DFT results

Ir1 Mn1 Ti1 Zr1 (space group F-43m) / DFT (r2SCAN) / unscreened free-electron (Drude) plasma energy: 2.97 eV / lowest-energy plasmon: 14.05 eV / total solar absorptance of an opaque surface: 42 % / VLT (10 nm film): 10 % / avg. Im ε_inter for λ from 800 to 2500 nm: 25
Y2Ni4ZnP3 (space group P-4m2) / DFT (r2SCAN) / avg. Im ε_inter for λ from 800 to 2500 nm: 27
HfTiMn4 (space group F-43m), no spin / DFT (r2SCAN) / V/N: 13.1 A^3/atom
Ca2 Ni12 P7 (space group P-6) / DFT (r2SCAN) / ωp (E ∥ a): 1.9 eV / c-axis plasma frequency: 3.5 eV
Ag1 F7 Y2 (space group R-3m), electrons / r²SCAN with spin–orbit coupling / (S²σ/τ)_max at T = 300 K: 4.4 ×10¹⁰ W/(m K² s) / (S²σ/τ)_max at T = 600 K: 10 ×10¹⁰ W/(m K² s) / (S²σ/τ)_max at T = 900 K: 16 ×10¹⁰ W/(m K² s)
RbLi6TaO6 (space group R-3m) / DFT (r2SCAN) / net magnetization: 0.00 Bohr magnetons per atom
Cd2 Fe1 O6 Sb1 (space group R3) / hybrid DFT (HSE06) / calculated E_gap: 2.87 eV
CuMg6ZnO8 (space group P4/mmm), (100) surface, ending in CuMg2ZnO4 over Mg4O4 / DFT (r2SCAN) / workfunction: 3.99 eV
NaYSi2O6 (space group C2/c) / DFT (r2SCAN) / E_form: -3.16 eV/atom
Cu1 Ga1 Rh2 Y4 (space group P4/mmm) / DFT (r2SCAN) / C11: 134 GPa / C12: 71.6 GPa / C13: 72.2 GPa / C33: 137 GPa / C44: 34.3 GPa / C66: 34.3 GPa
Cu2FeTi3S8 (space group R-3m) / DFT (r2SCAN) / EFG tensor eigenvalue Vzz for Cu: 0.78 ×10²¹ V/m² / Cu-site field-gradient asymmetry parameter: 0.14 / Cu NQCC (absolute value): 4.14 MHz / position of the highest-frequency peak in the copper NQR spectrum: 2.08 MHz / EFG tensor eigenvalue Vzz for Fe: 5.31 ×10²¹ V/m² / Fe-site field-gradient asymmetry parameter: 0.28
Ba1 Co1 Cu1 O5 Y1 (space group P4mm), 600 K / r²SCAN+U / upper cut-off frequency enclosing 50% of the integrated spectral thermal conductivity κ(ω): 69 cm^-1 / upper cut-off frequency enclosing 90% of the integrated spectral thermal conductivity κ(ω): 371 cm^-1